Within r2SCAN with spin-orbit coupling, self-consistent, CoTe in P4/nmm is found to have a self-consistent r2SCAN magnetocrystalline anisotropy constant K of 0.56 MJ/m³ and a MAE per magnetic atom (r2SCAN, self-consistent) of 0.155 meV.